1. IrSbAs [P2_1/c, No. 14]: DFT-PBEsol conventional cell volume (12 atoms) 235.4 Å³, volume per atom 19.62 Å³
2. C12H24MgO2 [P-1]: r2SCAN+rVV10 cell volume V 604.5 Å³, number of atoms in the cell 78, volume per atom 7.750 Å³
3. wurtzite InAs [P63mc]: DFT-PBEsol volume of the conventional unit cell 113.0 Å³, number of formula units Z 2
4. N-diniobium pentoxide: r2SCAN+rVV10 unit cell volume (Z = 16) 1572 Å³
5. ZrTi2TaGe2 [P4mm, No. 99]: DFT-r2SCAN unit cell volume (Z = 1) 102.3 Å³
6. Ba2CoF6 [I4/mmm, No. 139]: r2SCAN+U conventional cell volume (18 atoms) 272.3 Å³
7. Sc7AlN8 [C2/m]: PET-OMat-S (machine-learned potential) unit cell volume 357.9 Å³, number of atoms in the cell 32, volume per atom 11.18 Å³
8. Ac3SbTe3 [P2_13, No. 198]: r2SCAN+rVV10 unit cell volume 990.4 Å³, number of formula units Z 4, volume per atom 35.37 Å³
9. BaNiCl6 [R-3m, No. 166]: DFT-PBEsol cell volume V (hexagonal axes) 557.1 Å³, number of formula units Z 3, volume per atom 23.21 Å³
10. Sc3Zr5N [P3m1, No. 156]: DFT-r2SCAN unit cell volume (Z = 1) 193.6 Å³, volume per atom 21.51 Å³
11. BaZn3In [I4mm, No. 107]: DFT-r2SCAN unit cell volume 238.9 Å³, number of atoms in the cell 10, volume per atom 23.89 Å³
12. Ba3LaO4 [I4/mmm]: SevenNet-l3i5 (machine-learned potential) cell volume 342.0 Å³, number of formula units Z 2
13. YCrTeO6 [P-31c]: r2SCAN+U volume of the unit cell 220.9 Å³, number of formula units Z 2, volume per atom 12.27 Å³
14. Sc2CrMn3 [C2, No. 5]: DFT-r2SCAN volume of the unit cell 210.8 Å³, number of atoms in the cell 12
15. Pb2LuNbO6 [R3, No. 146]: r2SCAN+rVV10 unit cell volume (hexagonal axes, 30 atoms) 424.2 Å³
16. NbSBr [Imm2, No. 44]: DFT-r2SCAN volume of the conventional unit cell 549.1 Å³, number of formula units Z 8
17. AlTeS [P2_1/c, No. 14]: DFT-r2SCAN unit cell volume (12 atoms) 280.9 Å³
18. Cs2SrCdBiAs [P4/nmm, No. 129]: r2SCAN+rVV10 cell volume 470.9 Å³, number of atoms in the cell 12
19. Pd4SiGe3 [P2_1/m, No. 11]: PET-OMat-S (machine-learned potential) unit cell volume (16 atoms) 259.8 Å³
20. Cs14Rb4O7 [P-3]: DFT-r2SCAN conventional cell volume (Z = 1) 1274 Å³, volume per atom 50.97 Å³
21. AlGa3PAs2Sb [Cm, No. 8]: DFT-PBEsol cell volume 374.7 Å³, number of formula units Z 2, volume per atom 23.42 Å³
22. K4MgS3 [C2/m]: DFT-HSE06 volume of the unit cell (Z = 4) 937.6 Å³
23. PtTa2Te6 [P-1, No. 2]: r2SCAN+D3(BJ) unit-cell volume (9 atoms) 244.2 Å³, volume per atom 27.13 Å³
24. Heusler Cu2MnIn: DFT-r2SCAN volume of the conventional unit cell 235.0 Å³, number of formula units Z 4